Calculated properties

interface of Ga0.75Al0.25As with Al0.5625In0.4375P grown on GaAs(110)
functional: HSE06 + SOC
conduction band discontinuity ΔEc (positive if higher in the second layer): -0.085 eV
valence band discontinuity ΔEv (positive if higher in the first layer): 0.658 eV
theoretical Eg(first layer): 1.624 eV
theoretical Eg(second layer): 2.196 eV

Ge2Sb2Se5 (P-3m1)
functional: HSE
theoretical monolayer band gap: 0.92 eV